Computed values

When CB electrons in tetragonal Ag3ClCrO4 (P4/nmm) is calculated with r2SCAN+SOC (remark: The undoped crystal's own electrons and holes change the coefficient by 10 μV/K or more up to 10¹⁸ per cm³ at 900 K, and the second set's often at heavier doping and lower temperature too. Those values hang on the gap, and on giving electrons and holes the same relaxation time. r2SCAN usually makes a gap too narrow. HSE06 gives these bands a gap of 2.25 eV), the S at carrier concentration 1e+18 cm⁻³ and T = 300 K is -619 μV K⁻¹, the S at carrier concentration 1e+19 cm⁻³ and T = 300 K is -422 μV K⁻¹, the S at carrier concentration 1e+20 cm⁻³ and T = 300 K is -234 μV K⁻¹ and the S at carrier concentration 1e+21 cm⁻³ and T = 300 K is -88 μV K⁻¹.
We ran r2SCAN+rVV10 on Sr2CaS3 (P-3m1) and found that its √⟨u²⟩ per Cartesian component for Sr at 0 K is 0.042 Å, its √⟨u²⟩ per Cartesian component for Ca at 0 K is 0.051 Å and its √⟨u²⟩ per Cartesian component for S at 0 K is 0.053 Å.
We ran HSE06 on trigonal HInSnSr (P3m1) and found that its calculated Eg^dir is 1.21 eV.
When RhTi2Se4 (C2/m) is calculated with r²SCAN, the enthalpy of formation is -1.08 eV per atom.
We ran r²SCAN on cubic O4SrY2 (Fd-3m) and found that its elastic constant C11 is 150 GPa, its elastic constant C12 is 99.6 GPa and its elastic constant C44 is 57.3 GPa.
When rhombohedral AlSiTe (R-3m) is calculated with LDA (remark: without LO-TO splitting), the top zone-centre optical mode is 486 cm^-1.
When triclinic I6RbTiTl2 (P1) is calculated with r2SCAN+U+rVV10, the energy separation between the spin-up and spin-down valence band maxima is 0.29 eV and the absolute difference between majority- and minority-spin CBM energies is 0.70 eV.
We ran r²SCAN on DyBi2O4Cl (P4/mmm) (at 300 K) and found that its median free path of the heat carriers is 28 nm, its median group velocity of heat-carrying phonons is 2.1 km s⁻¹ and its median phonon scattering time for heat-carrying modes is 13 ps.
When SiPN3 (Cc) is calculated with r2SCAN+rVV10, the average volume per atom is 11.1 Å³/atom.
We ran r²SCAN on Cu3Ga3Al (P-3m1) and found that its magnetic moment is 0.00 μ_B/atom.
When holes in CsCu3O2 (P-3m1) is calculated with r2SCAN+SOC, the S at carrier concentration 1e+18 cm⁻³ and T = 300 K is 604 μV K⁻¹, the S at carrier concentration 1e+19 cm⁻³ and T = 300 K is 408 μV K⁻¹, the S at carrier concentration 1e+20 cm⁻³ and T = 300 K is 227 μV K⁻¹ and the S at carrier concentration 1e+21 cm⁻³ and T = 300 K is 84 μV K⁻¹.
We ran r²SCAN on Sc5Al2Sb (I4/mcm) and found that its 5p orbital population per Sb atom (occupied states) is 4.0 and its occupied Sb 5p band center relative to the Fermi level is -3.47 eV.